DFT (r2SCAN) run on orthorhombic La3InO6 (Cmc21, No. 36) finished: formation energy = -3.21 eV/atom
DFT (PBEsol) run on NaIn2I3 (Immm), -1.5% biaxial strain in the (010) plane finished: atomic volume = 36.5 A^3/atom
r²SCAN+D3(BJ) run on trigonal Mg2H2O3 (P-3m1, No. 164), -1% uniaxial strain parallel to [11-20] finished: atomic volume = 8.3 A^3/atom
DFT (r2SCAN) run on monoclinic Ti3VIr6 (P21/m, No. 11) finished: average Bader volume per Ti atom = 8.7 Å³, average Bader volume per V atom = 9.1 Å³, average Bader volume per Ir atom = 18.3 Å³
PBEsol+U run on tetragonal MgV2O4 (I41/a, No. 88) finished: total (electronic + ionic) dielectric constant = 12.2
r²SCAN with the coupling to phonons run on SrCu2Ga (R-3m) finished: Sommerfeld constant γ from r2SCAN = 6.54 mJ/(mol K²)
HISS run on hexagonal NbAu2 (P6/mmm, No. 191), (11-20) face, 6.9 Å thin film finished: calculated electronic band gap = 0.00 eV
DFT (r2SCAN) run on Li5CuAl2 (R3m) finished: net magnetization = 0.00 μB/atom
DFT (r2SCAN) run on monoclinic La5Ru2 (C2/c, No. 15) finished: superconducting critical temperature T_c at μ* = 0.10 = 4.7 K, superconducting critical temperature T_c at μ* = 0.16 = 2.9 K
DFT (r2SCAN) run on hexagonal Cr3GeC2 (P63/mmc, No. 194) finished: calculated electronic band gap = 0.00 eV
HISS run on cubic Nb3Ni (Pm-3n, No. 223) (remark: without LO-TO splitting) finished: highest phonon wavenumber at q = 0 (without LO–TO splitting) = 332 cm^-1
DFT (r2SCAN) run on tetragonal Fe4Ir2GaSi (P-4m2, No. 115) finished: 3d-projected local density of states at the Fermi level per eV per iron atom = 0.60, 5d-projected local density of states at the Fermi level per eV per iridium atom = 0.47, 4s-projected local density of states at the Fermi level per eV per gallium atom = 0.020, 4p-projected local density of states at the Fermi level per eV per gallium atom = 0.17, 3p-projected local density of states at the Fermi level per eV per silicon atom = 0.18